Computed values

With HSE, we obtain for trigonal GeSiTe₃ (P3̄1m) a formation energy of -0.1 eV/atom.
Calculations on rocksalt silver chloride with r2SCAN+D4 yield a formation energy of -0.7 eV/atom. Experimentally, it has a formation enthalpy of -127.07 kJ/mol (cerargyrite, 298 K).
With r2SCAN+D3(BJ)-ATM, we obtain for CsKNb2O6 (R3m) a formation energy of -2.7 eV/atom.
Calculations on orthorhombic BMgRu (Cmcm) with r²SCAN yield a formation energy of -0.2 eV/atom.
With r²SCAN, we obtain for LiCaLaS3 (Pnma) a formation energy of -2.2 eV/atom.
Calculations on monoclinic Cr₂O₁₃P₃ (P2₁/c) with r2SCAN+U yield a formation energy of -2.0 eV/atom.
With r2SCAN+rVV10, we obtain for AgTaCl6 (R-3) a formation energy of -1.4 eV/atom.
Calculations on monoclinic titanium trisulfide (P2₁/m) with rVV10 yield a formation energy of -1.0 eV/atom.
With r2SCAN+rVV10, we obtain for ScBr3 (C2/m) a formation energy of -2.0 eV/atom. Experiment gives ScBr3 (R-3) a formation enthalpy of -1.925 eV/atom (298 K).
Calculations on cubic AgScYZn (F4̄3m) with r²SCAN yield a formation energy of -0.3 eV/atom.
Calculations on cubic Cs₂F₆InNa (Fm3̄m) with GGA-PBEsol yield a formation energy of -2.8 eV/atom.
With BLYP, we obtain for orthorhombic O₃SrZn₂ (Immm) (remark: doubtful: it includes the strain energy of another functional's geometry) a formation energy of -1.9 eV/atom.